First-principles data

Task: estimate the PET-MAD-S 1.6 (machine-learned potential) result for Br1 Cl5 Ge1 K1 Tl1 (space group Imm2).
Answer: unit cell volume (18 atoms) 485.5 Å³ and volume per atom 26.97 Å³

Q: What does r²SCAN+rVV10 give for RbCuHfTe3 (space group P21/m)?
A: The unit cell volume is 373.3 Å³, the number of formula units Z is 2 and the volume per atom is 31.11 Å³.

Task: estimate the PBEsol result for Bi2 Na1 Nb1 O6 (space group P2_1/c).
Answer: unit cell volume 271.6 Å³ and number of atoms in the cell 20

Task: estimate the PET-OMAD-S (machine-learned potential) result for Cd3SnSe4 (space group I-42m).
Answer: unit cell volume (16 atoms) 484.2 Å³ and volume per atom 30.26 Å³

Q: What does HSE06 give for Cr1 O1 (space group P4_2/mmc)?
A: The unit cell volume is 46.80 Å³, the number of atoms in the cell is 4 and the volume per atom is 11.70 Å³.

Q: What does PBEsol give for Cu1 Ge2 Mn5 (space group Amm2)?
A: The unit cell volume (Z = 2) is 187.1 Å³.

Q: What does rev-vdW-DF2 give for Al2 Nb1 Ru1 (space group P4/mmm)?
A: The unit cell volume (4 atoms) is 60.77 Å³.

Task: estimate the PBE result for Ag1 Ni1 Zr2 (space group P4/mmm).
Answer: unit cell volume 73.41 Å³, number of formula units Z 1 and volume per atom 18.35 Å³

Q: What does r²SCAN+rVV10 give for Ca2In5Bi5 (space group C2/m)?
A: The unit cell volume (Z = 2) is 724.1 Å³.

Task: estimate the r²SCAN+U result for F6 Mo1 Tl3 (space group R-3m).
Answer: unit cell volume (hexagonal axes, Z = 6) 1126 Å³

Q: What does rSCAN give for rock-salt CdS (space group Fm-3m)?
A: The unit cell volume is 161.6 Å³ and the number of atoms in the cell is 8.

Task: estimate the PET-MAD-S 1.6 (machine-learned potential) result for F3 Pb1 (space group Fm-3m).
Answer: unit cell volume 738.2 Å³ and number of formula units Z 8

Q: What does HSEsol give for lacunar spinel GaMo4S8 (space group F-43m)?
A: The unit cell volume is 898.0 Å³, the number of formula units Z is 4 and the volume per atom is 17.27 Å³.

Q: What does r²SCAN give for Ca3 Mg1 Te4 (space group Cmmm)?
A: The unit cell volume (16 atoms) is 495.4 Å³.

Task: estimate the rev-vdW-DF2 result for NaCl-type BaO.
Answer: unit cell volume (Z = 4) 168.8 Å³ and volume per atom 21.10 Å³

Q: What does PET-OMat-S (machine-learned potential) give for Al8 Bi3 P5 (space group Amm2)?
A: The unit cell volume (32 atoms) is 795.9 Å³ and the volume per atom is 24.87 Å³.

Task: estimate the r²SCAN+rVV10 result for Br1 I3 Ta1 (space group C2/m).
Answer: unit cell volume 685.2 Å³, number of formula units Z 4 and volume per atom 34.26 Å³

Task: estimate the HSE06 result for Pd1 Rh2 (space group I4/mmm).
Answer: unit cell volume 83.93 Å³ and number of atoms in the cell 6

Q: What does PBEsol give for I3 In4 Sb3 (space group P2/m)?
A: The unit cell volume is 331.2 Å³ and the number of atoms in the cell is 10.

Task: estimate the r²SCAN result for Al1 As3 Ga2 (space group P3m1).
Answer: unit cell volume (12 atoms) 273.5 Å³

Task: estimate the r²SCAN+U result for Au1 Co1 O2 (space group P6_3/mmc).
Answer: unit cell volume 87.84 Å³, number of atoms in the cell 8 and volume per atom 10.98 Å³

Q: What does r²SCAN give for Gd2 H3 N1 (space group I-42d)?
A: The unit cell volume is 321.1 Å³, the number of atoms in the cell is 24 and the volume per atom is 13.38 Å³.

Q: What does PBE give for Ag9 La2 Mn3 (space group C222)?
A: The unit cell volume is 562.2 Å³ and the number of atoms in the cell is 28.

Task: estimate the r²SCAN result for Ti6Be2C7 (space group R-3m).
Answer: unit cell volume (hexagonal axes) 426.2 Å³ and number of atoms in the cell 45

Q: What does r²SCAN give for Ni2SnPbO6 (space group R3)?
A: The unit cell volume (hexagonal axes) is 344.3 Å³ and the number of atoms in the cell is 30.

Q: What does PBEsol give for Ni7Li5 (space group Pmm2)?
A: The unit cell volume (Z = 1) is 134.6 Å³.

Task: estimate the HSE06 result for Ba6 In4 O10 Se1 Te1 (space group I4/mmm).
Answer: unit cell volume (Z = 2) 850.7 Å³

Task: estimate the PBEsol result for ordered AgAl0.5Ga0.5S2 (space group I-4).
Answer: unit cell volume (16 atoms) 333.0 Å³

Task: estimate the WC result for IrGa (space group P63/mmc).
Answer: unit cell volume 63.19 Å³ and number of formula units Z 2

Q: What does r²SCAN+rVV10 give for Cs2 H1 I1 (space group R-3m)?
A: The unit cell volume (hexagonal axes, 12 atoms) is 515.0 Å³.

Task: estimate the r²SCAN result for F7 Ge1 In1 (space group P-1).
Answer: unit cell volume 223.6 Å³, number of atoms in the cell 18 and volume per atom 12.42 Å³

Task: estimate the rev-vdW-DF2 result for PdCrS4 (space group P2/m).
Answer: unit cell volume (Z = 1) 103.1 Å³ and volume per atom 17.19 Å³